DFT results

We ran r2SCAN meta-GGA on tetragonal VCoRu2 (P4/mmm) and found that its unit-cell volume (4 atoms) is 50.56 Å³.
We ran MACE-MPA-0 (machine-learned potential) on orthorhombic FeCoNi2 (Pmm2) and found that its unit-cell volume (Z = 1) is 44.82 Å³ and its volume per atom is 11.21 Å³.
When monoclinic K2Tl2HgBr6 (C2/m) is calculated with r²SCAN+rVV10, the conventional cell volume is 776.2 Å³, the number of formula units Z is 2 and the volume per atom is 35.28 Å³.
We ran BEEF-vdW on TiMoSi4 (F222) and found that its unit cell volume is 330.5 Å³, its number of atoms in the cell is 24 and its volume per atom is 13.77 Å³.
When orthorhombic GdWC2 (Pnma) is calculated with PBE+U, the unit cell volume (Z = 4) is 214.9 Å³ and the volume per atom is 13.43 Å³.
We ran r2SCAN meta-GGA on monoclinic LaYRu2Sn2 (Cm) and found that its unit cell volume (Z = 2) is 279.8 Å³.
When orthorhombic ZrWCo (Imma) is calculated with r2SCAN meta-GGA, the unit cell volume (12 atoms) is 195.7 Å³.
When tetragonal VPtAl2 (P4/mmm) is calculated with HISS, the unit cell volume is 55.74 Å³ and the number of formula units Z is 1.
We ran r2SCAN meta-GGA on rhombohedral Mg2Sc3GaO8 (R-3m) and found that its volume of the conventional unit cell (hexagonal axes, 42 atoms) is 487.3 Å³ and its volume per atom is 11.60 Å³.
When trigonal ordered NbSe1.5Te0.5 (P3m1) is calculated with PBE+D3(BJ), the unit cell volume is 267.9 Å³ and the number of atoms in the cell is 12.
We ran SevenNet-l3i5 (machine-learned potential) on rhombohedral Sr3RuO6 (R-3) and found that its volume of the conventional unit cell (hexagonal axes, Z = 6) is 975.7 Å³.
We ran DFT (PBEsol) on rhombohedral NiAuCd2 (R3m) and found that its cell volume (hexagonal axes) is 201.5 Å³ and its number of atoms in the cell is 12.